Q: What does PET-OMat-S (machine-learned potential) give for ScHfMo4 in F-43m (at p = 10 GPa)?
A: The lowest optical phonon at the zone centre (negative if imaginary) is 142.9 cm⁻¹.

Task: estimate the GGA-PBEsol result for Rh3Ni3Cu2Al8 in P4/mmm.
Answer: lowest optical phonon at the zone centre (negative if imaginary) 94.80 cm⁻¹

Q: What does GGA-PBEsol give for Ga5P4Bi in R3m?
A: The lowest optical phonon at the zone centre (negative if imaginary) is 26.81 cm⁻¹.

Q: What does MACE-MPA-0 (machine-learned potential) give for CoPdCu in Imm2?
A: The lowest optical phonon at the zone centre (negative if imaginary) is 127.8 cm⁻¹.

Task: estimate the GGA-PBEsol result for hexagonal Ga2S3 in P61 (+2% biaxial strain in the (11-20) plane).
Answer: lowest optical phonon at the zone centre (negative if imaginary) 40.99 cm⁻¹, mean electronic relative permittivity 6.187 and long-wavelength refractive index (mean over directions) 2.487
In the lab, unstrained Ga2S3 (γ, F-43m) shows an electronic permittivity of 5.8 (298 K, infrared reflectivity).

Q: What does PET-OMat-S+D3(BJ) (machine-learned potential) give for GaAs (uniaxial [111] strain of +2.4%)?
A: The lowest optical phonon at the zone centre (negative if imaginary) is 253.8 cm⁻¹.

Q: What does SevenNet-l3i5 (machine-learned potential) give for Nb2MoCo in P4/mmm (uniaxial [001] strain of +1.2%)?
A: The lowest optical phonon at the zone centre (negative if imaginary) is 21.48 cm⁻¹.

Q: What does GGA-PBEsol give for Sc2O3 in Pbcn (constrained to the In2O3 lattice)?
A: The lowest optical phonon at the zone centre (negative if imaginary) is 91.48 cm⁻¹, the mean electronic relative permittivity is 5.034 and the long-wavelength refractive index (mean over directions) is 2.244.
Experimentally, unstrained Sc2O3 (Ia-3) has an electronic permittivity of 4 (square of refractive index). Experimentally, unstrained Sc2O3 (phase not stated) has a refractive index of 1.994 (at 589 nm, only one index listed).

Task: estimate the MACE-MPA-0 (machine-learned potential) result for YC8 in P6/mmm.
Answer: lowest optical phonon at the zone centre (negative if imaginary) 124.4 cm⁻¹

Task: estimate the GGA-PBEsol result for MgAg2SiTe4 in I-42m.
Answer: lowest optical phonon at the zone centre (negative if imaginary) 29.62 cm⁻¹

Task: estimate the HISS+SOC result for Ba2NH in P-3m1.
Answer: lowest optical phonon at the zone centre (negative if imaginary) 77.31 cm⁻¹

Q: What does PET-OMAD-S (machine-learned potential) give for Ge6SiC in P3m1?
A: The lowest optical phonon at the zone centre (negative if imaginary) is 48.26 cm⁻¹.

Q: What does r²SCAN give for V6NiPt in Pm-3?
A: The lowest optical phonon at the zone centre (negative if imaginary) is 121.8 cm⁻¹.

Q: What does SevenNet-l3i5 (machine-learned potential) give for Ni2Ti3O8 in C2/m?
A: The lowest optical phonon at the zone centre (negative if imaginary) is -49.92 cm⁻¹.

Task: estimate the GGA-PBEsol result for La2ScInO6 in R-3.
Answer: lowest optical phonon at the zone centre (negative if imaginary) -75.65 cm⁻¹

Q: What does PET-OMat-S (machine-learned potential) give for Ni2Ga2Si in P-3m1?
A: The lowest optical phonon at the zone centre (negative if imaginary) is 134.8 cm⁻¹.

Task: estimate the r²SCAN result for Ba2SnO4 in Pbam.
Answer: lowest optical phonon at the zone centre (negative if imaginary) 66.42 cm⁻¹

Task: estimate the GGA-PBEsol result for SrCaZrPbO6 in R3.
Answer: lowest optical phonon at the zone centre (negative if imaginary) 106.5 cm⁻¹, mean electronic relative permittivity 5.065, long-wavelength refractive index (mean over directions) 2.251 and birefringence (extraordinary less ordinary index) -0.050

Q: What does HSE give for Cs2MoOBr5 in I4mm (ε_biax = -1.5% in the (001) plane)?
A: The lowest optical phonon at the zone centre (negative if imaginary) is 13.62 cm⁻¹.

Q: What does CHGNet 0.3.0 (machine-learned potential) give for Sc3NiCu2 in Cmmm?
A: The lowest optical phonon at the zone centre (negative if imaginary) is 27.66 cm⁻¹.

Task: estimate the r²SCAN result for Be2ZnSe2Te in I-4m2.
Answer: lowest optical phonon at the zone centre (negative if imaginary) 84.30 cm⁻¹

Q: What does r²SCAN+rVV10 give for gamma-GeTe in Pnma (+1% biaxial strain in the (001) plane)?
A: The lowest optical phonon at the zone centre (negative if imaginary) is 24.59 cm⁻¹.

Task: estimate the LDA result for D03-ordered Fe3Al (ε_biax = +2% in the (001) plane) (remark: doubtful: the run may have ended in a false, metastable or unconverged electronic or spin state).
Answer: lowest optical phonon at the zone centre (negative if imaginary) 225.2 cm⁻¹

Task: estimate the PET-OMat-S (machine-learned potential) result for ordered In0.75Al0.25As0.75Sb0.25 in Pmm2.
Answer: lowest optical phonon at the zone centre (negative if imaginary) 49.15 cm⁻¹

Q: What does PET-OMat-S (machine-learned potential) give for ZrTaTi2Si4 in Pmmm?
A: The lowest optical phonon at the zone centre (negative if imaginary) is -77.41 cm⁻¹.

Q: What does SevenNet-0 (machine-learned potential) give for SrCaPt2Ga in Imm2 (ε_biax = -0.5% in the (010) plane)?
A: The lowest optical phonon at the zone centre (negative if imaginary) is 56.56 cm⁻¹.

Task: estimate the GGA-PBEsol result for LiSr4B3N6 in Im-3m (remark: doubtful: two programs disagree under PBEsol).
Answer: lowest optical phonon at the zone centre (negative if imaginary) 52.35 cm⁻¹

Task: estimate the SevenNet-l3i5 (machine-learned potential) result for Sr2Zn2OSe2F2 in I4/mmm.
Answer: lowest optical phonon at the zone centre (negative if imaginary) -58.65 cm⁻¹

Task: estimate the r²SCAN result for ordered Sc4ZrZn0.5Hg0.5 in I4/mmm.
Answer: lowest optical phonon at the zone centre (negative if imaginary) 60.21 cm⁻¹

Task: estimate the HISS result for Sc3MnIn2 in P4/mmm (remark: doubtful).
Answer: lowest optical phonon at the zone centre (negative if imaginary) 79.79 cm⁻¹

Task: estimate the GGA-PBEsol result for Hf6NiSb2 in P-62m.
Answer: lowest optical phonon at the zone centre (negative if imaginary) 85.47 cm⁻¹

Task: estimate the r²SCAN+rVV10 result for Sr3Bi2Se6 in R-3m.
Answer: lowest optical phonon at the zone centre (negative if imaginary) 23.11 cm⁻¹